First-principles data

With r²SCAN, we obtain for the (110) surface of K2CuTaO4 (space group P4/mmm) a surface energy γ of 0.8 J m⁻². Calculations on TaLaN2S (space group P4mm) with r2SCAN+SOC yield a valence-band spin-splitting energy of 0.00 meV, a magnitude of the conduction-band spin splitting of 84 meV and a linear spin-splitting coefficient of the conduction band of 0.46 eV Å. Calculations on YRb2IO6 (space group R-3m) with HSE yield a computed bandgap energy of 4.0 eV. With HSE, we obtain for the Ga 2p3/2 core level of AlGa3N4 (space group Cm) a core-level-to-VBM binding energy difference of 1112.26 eV. Calculations on Ru2I5Cl (space group Amm2) with r2SCAN+rVV10 yield an electric field gradient (EFG) V_zz at ruthenium nuclei of 14.3 ×10²¹ V/m², a Ru quadrupolar asymmetry parameter η_Q of 0.11, an absolute value of the nuclear quadrupole coupling constant of ruthenium of 160 MHz, a position of the highest-frequency peak in the ruthenium NQR spectrum of 47.8 MHz, an electric field gradient (EFG) V_zz at chlorine nuclei of -20.0 ×10²¹ V/m² and a Cl quadrupolar asymmetry parameter η_Q of 0.05. With r²SCAN, we obtain for Al4FeZr (space group Cmcm) a volume of 16 A^3/atom. Calculations on AlCr4Hf (space group F-43m) with r²SCAN yield a number of 5d electrons per hafnium atom in filled states of 3.1, an E_F-referenced center of mass of the occupied Hf 5d partial DOS of -2.07 eV, a number of 3d electrons per chromium atom in filled states of 5.1, an E_F-referenced center of mass of the occupied Cr 3d partial DOS of -2.09 eV, a number of 3p electrons per aluminum atom in filled states of 2.5 and an E_F-referenced center of mass of the occupied Al 3p partial DOS of -3.04 eV. Calculations on CoLa2 (space group C2/m) with r2SCAN+rVV10 yield a volume of 28 A^3/atom.